Computed values

Within DFT-r2SCAN, La5 Rh2 (space group C2/c) is found to have a n(La 5d) per atom summed over filled states of 2.2, a La 5d-band center vs. EF (occupied states) of -1.55 eV, a n(La 4f) per atom summed over filled states of 0.1, a La 4f-band center vs. EF (occupied states) of -1.70 eV, a n(Rh 4d) per atom summed over filled states of 8.3 and a Rh 4d-band center vs. EF (occupied states) of -2.66 eV. As2 Ba4 Bi5 (space group P2/m) was studied in r²SCAN+rVV10, where its n(As 4s) per atom summed over filled states equals 1.8, its As 4s-band center vs. EF (occupied states) equals -10.65 eV, its n(As 4p) per atom summed over filled states equals 4.0 and its As 4p-band center vs. EF (occupied states) equals -2.83 eV. Within DFT-r2SCAN, Pu2 S5 U1 (space group Pnma) is found to have a n(S 3p) per atom summed over filled states of 4.4 and a S 3p-band center vs. EF (occupied states) of -3.47 eV. La6 Ru2 Zn1 (space group C2/m) was studied in DFT-r2SCAN, where its n(Zn 3d) per atom summed over filled states equals 10 and its Zn 3d-band center vs. EF (occupied states) equals -7.14 eV. Within DFT-r2SCAN, Ag5 F4 O1 (space group I4/m) is found to have a n(Ag 4d) per atom summed over filled states of 9.8, an Ag 4d-band center vs. EF (occupied states) of -2.29 eV, a n(O 2p) per atom summed over filled states of 5.0, an O 2p-band center vs. EF (occupied states) of -3.60 eV, a n(F 2p) per atom summed over filled states of 5.7 and a F 2p-band center vs. EF (occupied states) of -4.46 eV. Within r²SCAN+rVV10, KAgB2Br8 (space group R-3) is found to have a n(K 3p) per atom summed over filled states of 6.0, an occupied K 3p band center relative to the valence band maximum of -12.66 eV, a n(Ag 4d) per atom summed over filled states of 9.9, an occupied Ag 4d band center relative to the valence band maximum of -2.02 eV, a n(B 2p) per atom summed over filled states of 2.2 and a n(Br 4p) per atom summed over filled states of 5.2. C13H16N6O (space group P-1) was studied in r²SCAN+rVV10, where its n(C 2p) per atom summed over filled states equals 2.6, its occupied C 2p band center relative to the valence band maximum equals -5.68 eV, its n(H 1s) per atom summed over filled states equals 0.6, its occupied H 1s band center relative to the valence band maximum equals -6.82 eV, its n(O 2p) per atom summed over filled states equals 4.7 and its occupied O 2p band center relative to the valence band maximum equals -4.34 eV. B1 Ca1 Pt4 (space group P6/mmm) was studied in DFT-r2SCAN, where its n(Pt 5d) per atom summed over filled states equals 9.0, its Pt 5d-band center vs. EF (occupied states) equals -3.36 eV, its n(B 2p) per atom summed over filled states equals 2.6 and its B 2p-band center vs. EF (occupied states) equals -5.35 eV. Cs2ZrTe3O12 (space group R-3m) was studied in DFT-r2SCAN, where its n(Cs 5p) per atom summed over filled states equals 6.0, its occupied Cs 5p band center relative to the valence band maximum equals -5.71 eV, its n(Zr 4d) per atom summed over filled states equals 1.8, its occupied Zr 4d band center relative to the valence band maximum equals -3.03 eV, its n(Te 5s) per atom summed over filled states equals 0.7 and its occupied Te 5s band center relative to the valence band maximum equals -9.65 eV. Mn2 S6 Sn1 (space group C2/m) was studied in r²SCAN+rVV10, where its n(Mn 3d) per atom summed over filled states equals 5.2, its occupied Mn 3d band center relative to the valence band maximum equals -3.55 eV, its n(Sn 5s) per atom summed over filled states equals 1.2, its occupied Sn 5s band center relative to the valence band maximum equals -8.42 eV, its n(Sn 5p) per atom summed over filled states equals 2.0 and its n(S 3p) per atom summed over filled states equals 4.6. Within DFT-r2SCAN, V1 W1 (space group Pm-3m) is found to have a n(V 3d) per atom summed over filled states of 3.9, a V 3d-band center vs. EF (occupied states) of -1.59 eV, a n(W 5d) per atom summed over filled states of 5.0 and a W 5d-band center vs. EF (occupied states) of -2.16 eV. Within r²SCAN+rVV10, ordered Sr0.375Ca0.625Te (space group R-3m) is found to have a n(Te 5s) per atom summed over filled states of 1.8, an occupied Te 5s band center relative to the valence band maximum of -9.95 eV, a n(Te 5p) per atom summed over filled states of 5.4 and an occupied Te 5p band center relative to the valence band maximum of -1.52 eV. Within DFT-r2SCAN, Hg3 La1 (space group P6_3/mmc) is found to have a n(La 5d) per atom summed over filled states of 2.8, a La 5d-band center vs. EF (occupied states) of -2.11 eV, a n(La 4f) per atom summed over filled states of 0.2, a La 4f-band center vs. EF (occupied states) of -1.79 eV, a n(Hg 5d) per atom summed over filled states of 9.9 and a Hg 5d-band center vs. EF (occupied states) of -7.54 eV. Within DFT-r2SCAN, Cr6 Ru1 Si1 (space group Pm-3) is found to have a n(Cr 3d) per atom summed over filled states of 5.1, a Cr 3d-band center vs. EF (occupied states) of -2.39 eV, a n(Ru 4d) per atom summed over filled states of 7.3, a Ru 4d-band center vs. EF (occupied states) of -2.98 eV, a n(Si 3p) per atom summed over filled states of 3.1 and a Si 3p-band center vs. EF (occupied states) of -4.43 eV. Within DFT-r2SCAN, Cu1 Ge3 La2 Zn4 (space group P-4m2) is found to have a n(La 5d) per atom summed over filled states of 2.5, a La 5d-band center vs. EF (occupied states) of -2.69 eV, a n(La 4f) per atom summed over filled states of 0.2, a La 4f-band center vs. EF (occupied states) of -1.85 eV, a n(Cu 3d) per atom summed over filled states of 9.8 and a Cu 3d-band center vs. EF (occupied states) of -2.99 eV. C24H22N8O8Zn (space group P-1) was studied in r²SCAN+rVV10, where its n(Zn 3d) per atom summed over filled states equals 10, its occupied Zn 3d band center relative to the valence band maximum equals -4.70 eV, its n(C 2p) per atom summed over filled states equals 2.8, its occupied C 2p band center relative to the valence band maximum equals -5.08 eV, its n(O 2p) per atom summed over filled states equals 4.7 and its occupied O 2p band center relative to the valence band maximum equals -4.03 eV. Within DFT-r2SCAN, B1 Pt2 (space group P6_3/mmc) is found to have a n(Pt 5d) per atom summed over filled states of 8.9, a Pt 5d-band center vs. EF (occupied states) of -3.81 eV, a n(B 2p) per atom summed over filled states of 2.4 and a B 2p-band center vs. EF (occupied states) of -5.45 eV. Cu1 Ga1 Pd2 (space group P4/mmm) was studied in DFT-r2SCAN, where its n(Ga 4p) per atom summed over filled states equals 2.1 and its Ga 4p-band center vs. EF (occupied states) equals -4.31 eV. Ca1 La1 Li1 S3 (space group Pnma) was studied in DFT-r2SCAN, where its n(La 5d) per atom summed over filled states equals 1.8, its n(La 4f) per atom summed over filled states equals 0.2, its occupied La 4f band center relative to the valence band maximum equals -1.23 eV, its n(S 3p) per atom summed over filled states equals 5.1 and its occupied S 3p band center relative to the valence band maximum equals -1.70 eV. Cu4 Ge1 P8 (space group I4_1/a) was studied in DFT-r2SCAN, where its n(P 3p) per atom summed over filled states equals 3.6 and its occupied P 3p band center relative to the valence band maximum equals -4.39 eV. In1 Pt2 Si1 Sr1 (space group P4/nmm) was studied in DFT-r2SCAN, where its n(Si 3p) per atom summed over filled states equals 3.0 and its Si 3p-band center vs. EF (occupied states) equals -4.17 eV. Ag1 Br5 Ge1 K2 (space group Cmc2_1) was studied in r²SCAN+rVV10, where its n(K 3p) per atom summed over filled states equals 6.0, its occupied K 3p band center relative to the valence band maximum equals -12.99 eV, its n(Ag 4d) per atom summed over filled states equals 9.9, its occupied Ag 4d band center relative to the valence band maximum equals -2.30 eV, its n(Ge 4s) per atom summed over filled states equals 2.0 and its occupied Ge 4s band center relative to the valence band maximum equals -6.61 eV. C15H16N4O (space group P-1) was studied in r²SCAN+rVV10, where its n(C 2p) per atom summed over filled states equals 2.8, its occupied C 2p band center relative to the valence band maximum equals -4.76 eV, its n(H 1s) per atom summed over filled states equals 0.7, its occupied H 1s band center relative to the valence band maximum equals -5.17 eV, its n(O 2p) per atom summed over filled states equals 4.7 and its occupied O 2p band center relative to the valence band maximum equals -3.33 eV. Within DFT-r2SCAN, Ag5 Al6 Zn1 (space group Cmmm) is found to have a n(Ag 4d) per atom summed over filled states of 9.7, an Ag 4d-band center vs. EF (occupied states) of -5.87 eV, a n(Zn 3d) per atom summed over filled states of 9.9, a Zn 3d-band center vs. EF (occupied states) of -8.04 eV, a n(Al 3p) per atom summed over filled states of 2.5 and an Al 3p-band center vs. EF (occupied states) of -4.14 eV. Within DFT-r2SCAN, Rb5Tl3O (space group Cmcm) is found to have a n(O 2p) per atom summed over filled states of 5.3 and an occupied O 2p band center relative to the valence band maximum of -1.61 eV. Ba1 O6 Pt1 Rh1 (space group P312) was studied in DFT-r2SCAN, where its n(Ba 5p) per atom summed over filled states equals 5.9, its occupied Ba 5p band center relative to the valence band maximum equals -11.18 eV, its n(Pt 5d) per atom summed over filled states equals 7.3, its occupied Pt 5d band center relative to the valence band maximum equals -4.57 eV, its n(Rh 4d) per atom summed over filled states equals 6.7 and its occupied Rh 4d band center relative to the valence band maximum equals -4.32 eV. Within DFT-r2SCAN, Ba2PtSn (space group P21/m) is found to have a n(Sn 5p) per atom summed over filled states of 3.8 and a Sn 5p-band center vs. EF (occupied states) of -1.91 eV. BaCuAlGe2 (space group I-4m2) was studied in DFT-r2SCAN, where its n(Ba 5p) per atom summed over filled states equals 5.9, its Ba 5p-band center vs. EF (occupied states) equals -13.78 eV, its n(Cu 3d) per atom summed over filled states equals 9.8, its Cu 3d-band center vs. EF (occupied states) equals -3.25 eV, its n(Al 3p) per atom summed over filled states equals 2.1 and its Al 3p-band center vs. EF (occupied states) equals -4.89 eV. Within DFT-r2SCAN, Al1 Mg4 Pt15 (space group P4/mmm) is found to have a n(Pt 5d) per atom summed over filled states of 9.0, a Pt 5d-band center vs. EF (occupied states) of -3.38 eV, a n(Al 3p) per atom summed over filled states of 2.1 and an Al 3p-band center vs. EF (occupied states) of -5.02 eV. Au1 Ga2 (space group Fm-3m) was studied in DFT-r2SCAN, where its n(Au 5d) per atom summed over filled states equals 9.4, its Au 5d-band center vs. EF (occupied states) equals -5.79 eV, its n(Ga 4s) per atom summed over filled states equals 1.2, its Ga 4s-band center vs. EF (occupied states) equals -6.32 eV, its n(Ga 4p) per atom summed over filled states equals 2.0 and its Ga 4p-band center vs. EF (occupied states) equals -4.00 eV. Rb2NiBr2Cl4 (space group I4/mmm) was studied in r²SCAN+U+rVV10, where its n(Cl 3p) per atom summed over filled states equals 5.5 and its occupied Cl 3p band center relative to the valence band maximum equals -2.09 eV. Within r²SCAN+rVV10, C10H15N9Zn (space group P-1) is found to have a n(Zn 3d) per atom summed over filled states of 9.9, an occupied Zn 3d band center relative to the valence band maximum of -4.90 eV, a n(C 2p) per atom summed over filled states of 2.8, an occupied C 2p band center relative to the valence band maximum of -5.43 eV, a n(N 2p) per atom summed over filled states of 3.3 and an occupied N 2p band center relative to the valence band maximum of -4.25 eV.